Simulation summary

At the MVS level, tetragonal lithium gallium sulfide (LiGaS2) (space group I-42d) shows a hole conductivity effective mass (directional harmonic mean) of 0.665 mₑ.
At the DFT-LDA level, rhombohedral SnGe3Se2Te2 (space group R3m) (uniaxial strain ε = -1.5% along [1-100]) shows a theoretical Eg^dir of 0.502 eV.
At the r²SCAN + SOC level, tetragonal ScTiCoRh (space group P4mm) shows a spin magnetization μ₀M of 0.20 T.
At the r²SCAN+rVV10 with HSE06 band edges level, N on O's site in Te4O9 (space group R-3) (site 18f at 0.03 0.77 0.55) (remark: further charges may be stable) shows a transition level ε(3+/2+) measured from the VBM of 0.76 eV, a transition level ε(3+/2+) measured down from the CBM of 2.82 eV, a transition level ε(2+/+) measured from the VBM of 1.32 eV, a transition level ε(2+/+) measured down from the CBM of 2.25 eV, a transition level ε(+/-) measured from the VBM of 1.47 eV and a transition level ε(+/-) measured down from the CBM of 2.10 eV.
At the r2SCAN meta-GGA level, EuOsSi (space group P4/nmm) shows a Eu spin moment magnitude (with SOC) of 6.77 Bohr magnetons and a net spin magnetisation including spin-orbit coupling of 7.07 μB per formula unit.
According to r2SCAN meta-GGA, 211 MAX phase Zr2AlC has a real permittivity ε′ at 633 nm of 2.4 and a dielectric loss factor ε″ at 633 nm wavelength of 14.
According to optB86b-vdW+SOC, hexagonal MnC2 (space group P6/mmm) (at the lattice parameters of MnB2) has a DOS within ~0.4 eV of EF of 0.881 states/eV per atom, a maximum site-projected spin moment of 2.474 Bohr magnetons and a magnitude of the largest atomic orbital magnetic moment of 0.003 Bohr magnetons.
According to r2SCAN meta-GGA, tetragonal YRuSn3 (space group I4mm) has a DOS at EF of 0.37 per eV per atom.
According to r2SCAN meta-GGA, cubic NiCu7 (space group Fm-3m) has a volume-normalized absorption cross section of a small nanosphere in water (400–700 nm) of 22 μm²/μm³ and a volume-normalized absorption cross section of a small nanosphere in water (700–1350 nm) of 3.1 μm²/μm³.
According to r2SCAN meta-GGA, cubic MnNiCuIn (space group F-43m) has a magnetic moment per atom of 1.1 μB per atom.
According to r²SCAN+rVV10, Pmc21 AlGaN2(010) [wurtzite (10-10)] on P4/mbm KAlF4(001) has an ideal work of separation (W_sep) of 0.384 J m-2, a shortest nearest-neighbor distance across the interface of 2.69 Å and an interfacial dipole shift of 0.872 eV.
At the r2SCAN meta-GGA level, cubic LaMgPd4 (space group F-43m) shows a reflectance at 450 nm of 49 %, a reflectance at 550 nm of 62 %, a reflectance at 633 nm of 52 % and a reflectance at 650 nm of 52 %.
At the BLYP level, orthorhombic CrRuP (space group Pnma) (P = 7.5 GPa) shows a maximum site-projected spin moment of 2.397 Bohr magnetons.
At the r2SCAN meta-GGA level, hexagonal HfTaCSb (space group P-6m2) shows a phonon-limited basal-plane resistivity at 300 K of 21.27 μΩ·cm, a phonon-limited electrical resistivity ρc at 300 K of 33.59 μΩ·cm, an electron-phonon interaction constant lambda of 0.371 and an electronic mean free path ℓ at 300 K of 8.091 nm.
According to HSE06 hybrid DFT, interstitial F next to interstitial F in CaF2 (space group Fm-3m) (remark: the host may rearrange around F_i(+1)) has a binding energy of the complex for Fermi level at the host's own trapped hole's level (> 0 is attractive) of 0.03 eV.
At the r2SCAN meta-GGA level, cubic IrGaGe (space group F-43m) shows an imaginary dielectric function ε2 (interband only) at 0.5 eV of 36, an imaginary dielectric function ε2 (interband only) at 0.75 eV of 38, an imaginary dielectric function ε2 (interband only) at 1 eV of 34, an imaginary dielectric function ε2 (interband only) at 1.25 eV of 25, an imaginary dielectric function ε2 (interband only) at 1.5 eV of 12 and an imaginary dielectric function ε2 (interband only) at 2 eV of 7.3.